First-principles data

formula; space group; method; result
Lu3Al5C6; P31m; r2SCAN+rVV10; E_f -0.46 eV per atom
tetragonal AcCo2As2; I4/mmm; r2SCAN; "D_calc 8.86 g/cm3; cohesive energy per atom 4.45 eV per atom; electronic density of states at the Fermi level N(E_F) 0.682 per eV per atom"